r2SCAN gives Ga4ZnIr5 in P4/mmm, No. 123 an Ir–Ga nearest-neighbor distance of 2.56 angstrom and an Ir–Zn nearest-neighbor distance of 2.63 angstrom.

r2SCAN predicts that TiAlTlO4 in Imm2, No. 44 has an Al–O nearest-neighbor distance of 1.70 angstrom, a Ti–O nearest-neighbor distance of 1.77 angstrom and a Tl–O nearest-neighbor distance of 2.76 angstrom.

r2SCAN+rVV10 gives U2AgTl3S6 in C2/m, No. 12 a U–S nearest-neighbor distance of 2.69 angstrom, an Ag–S nearest-neighbor distance of 2.78 angstrom and a Tl–S nearest-neighbor distance of 3.13 angstrom.

r2SCAN gives AlAuAgMn in F-43m, No. 216 an Ag–Al nearest-neighbor distance of 2.75 angstrom, a Mn–Ag nearest-neighbor distance of 2.75 angstrom and a Mn–Au nearest-neighbor distance of 2.75 angstrom.

r2SCAN predicts that KAg2InF6 in P21/c has an In–F nearest-neighbor distance of 2.06 angstrom, an Ag–F nearest-neighbor distance of 2.36 angstrom and a K–F nearest-neighbor distance of 2.50 angstrom.

r2SCAN+rVV10 predicts that Ti2SbS6 in C2/m, No. 12 has a Ti–S nearest-neighbor distance of 2.37 angstrom and a Sb–S nearest-neighbor distance of 2.55 angstrom.

r2SCAN predicts that Rb2CuPdF6 in I4/mmm has a Cu–F nearest-neighbor distance of 1.93 angstrom, a Pd–F nearest-neighbor distance of 2.13 angstrom and a Rb–F nearest-neighbor distance of 2.91 angstrom.

r2SCAN predicts that Ir4EuB4 in P42/n, No. 86 has a smallest boron–boron separation d_min of 1.87 angstrom, an Ir–B nearest-neighbor distance of 2.10 angstrom and a Eu–B nearest-neighbor distance of 2.90 angstrom.

r2SCAN predicts that K3SiNO3F6 in P63/mmc, No. 194 has a N–O nearest-neighbor distance of 1.25 angstrom, a Si–F nearest-neighbor distance of 1.69 angstrom, a K–F nearest-neighbor distance of 2.82 angstrom and a K–O nearest-neighbor distance of 2.82 angstrom.

r2SCAN predicts that Ga3Rh2Sr in Cmcm, No. 63 has a Rh–Ga nearest-neighbor distance of 2.47 angstrom and a Sr–Ga nearest-neighbor distance of 3.15 angstrom.

r2SCAN gives AlYSr2S5 in Cmc21, No. 36 an Al–S nearest-neighbor distance of 2.19 angstrom, an Y–S nearest-neighbor distance of 2.63 angstrom and a Sr–S nearest-neighbor distance of 2.98 angstrom.

r2SCAN gives GaCoMn2 in Imm2, No. 44 a Co–Ga nearest-neighbor distance of 2.51 angstrom, a Mn–Co nearest-neighbor distance of 2.53 angstrom and a smallest manganese–manganese separation d_min of 2.58 angstrom.

r2SCAN gives Ga8CoMg2 in P4/mmm, No. 123 a Co–Ga nearest-neighbor distance of 2.43 angstrom, a smallest gallium–gallium separation d_min of 2.61 angstrom and a Mg–Ga nearest-neighbor distance of 2.87 angstrom.

r2SCAN predicts that Ir4Sc3Y in P4/mmm, No. 123 has a Sc–Ir nearest-neighbor distance of 2.79 angstrom and an Y–Ir nearest-neighbor distance of 2.87 angstrom.

r2SCAN+U gives manganese sulphate in P-1, No. 2 a S–O nearest-neighbor distance of 1.46 angstrom and a Mn–O nearest-neighbor distance of 2.00 angstrom.

r2SCAN+U gives CoCuNaF5 in P-1, No. 2 a Cu–F nearest-neighbor distance of 1.89 angstrom, a Co–F nearest-neighbor distance of 1.96 angstrom and a Na–F nearest-neighbor distance of 2.18 angstrom.

r2SCAN predicts that SnZnRu in I4/mmm, No. 139 has a Ru–Zn nearest-neighbor distance of 2.57 angstrom and a Ru–Sn nearest-neighbor distance of 2.78 angstrom.

r2SCAN predicts that Zr2MnS4 in Cm, No. 8 has a Mn–S nearest-neighbor distance of 2.32 angstrom and a Zr–S nearest-neighbor distance of 2.53 angstrom.

r2SCAN predicts that Pd8YCaB2 in P6/mmm, No. 191 has a Pd–B nearest-neighbor distance of 2.15 angstrom, a smallest palladium–palladium separation d_min of 2.70 angstrom, a Ca–Pd nearest-neighbor distance of 3.08 angstrom and an Y–Pd nearest-neighbor distance of 3.12 angstrom.

r2SCAN gives SnSrF6 in Fm-3m, No. 225 a Sn–F nearest-neighbor distance of 1.97 angstrom and a Sr–F nearest-neighbor distance of 2.41 angstrom.

r2SCAN predicts that Al19AuLa5 in I4mm, No. 107 has an Au–Al nearest-neighbor distance of 2.50 angstrom, a smallest aluminum–aluminum separation d_min of 2.55 angstrom and a La–Al nearest-neighbor distance of 3.27 angstrom.

r2SCAN gives Zn6Au6Ca in P6/mmm, No. 191 a smallest zinc–zinc separation d_min of 2.66 angstrom, an Au–Zn nearest-neighbor distance of 2.69 angstrom and a Ca–Au nearest-neighbor distance of 3.01 angstrom.

r2SCAN+rVV10 predicts that GaIn2Tl3I6 in C2/m, No. 12 has a Ga–I nearest-neighbor distance of 3.28 angstrom, an In–I nearest-neighbor distance of 3.41 angstrom and a Tl–I nearest-neighbor distance of 3.44 angstrom.

r2SCAN predicts that Rh3Ni2La in P6/mmm, No. 191 has a Ni–Rh nearest-neighbor distance of 2.51 angstrom and a La–Ni nearest-neighbor distance of 3.03 angstrom.

r2SCAN+U gives URb2OCl5 in I4mm, No. 107 a U–O nearest-neighbor distance of 1.81 angstrom, a U–Cl nearest-neighbor distance of 2.57 angstrom and a Rb–Cl nearest-neighbor distance of 3.59 angstrom.

r2SCAN predicts that RbLiSO3·2H2O in Cm, No. 8 has a H–O nearest-neighbor distance of 0.98 angstrom, a S–O nearest-neighbor distance of 1.53 angstrom, a Li–O nearest-neighbor distance of 1.90 angstrom and a Rb–O nearest-neighbor distance of 3.03 angstrom.

r2SCAN predicts that ErTb2N3 in P-3m1, No. 164 has an Er–N nearest-neighbor distance of 2.43 angstrom and a Tb–N nearest-neighbor distance of 2.45 angstrom.

r2SCAN predicts that gallium trifluoride in Pnma, No. 62 has a Ga–F nearest-neighbor distance of 1.89 angstrom.

r2SCAN predicts that AlAuSc2 in Amm2, No. 38 has an Au–Al nearest-neighbor distance of 2.70 angstrom and a Sc–Au nearest-neighbor distance of 2.89 angstrom.

r2SCAN gives Mn2CuSrSe4 in Cmcm, No. 63 a Cu–Se nearest-neighbor distance of 2.36 angstrom, a Mn–Se nearest-neighbor distance of 2.67 angstrom and a Sr–Se nearest-neighbor distance of 3.04 angstrom.

r2SCAN predicts that NaTl-type LiZn in Fd-3m has a Li–Zn nearest-neighbor distance of 2.64 angstrom.

r2SCAN predicts that V2ScNaO7 in C2, No. 5 has a V–O nearest-neighbor distance of 1.68 angstrom, a Sc–O nearest-neighbor distance of 2.09 angstrom and a Na–O nearest-neighbor distance of 2.32 angstrom.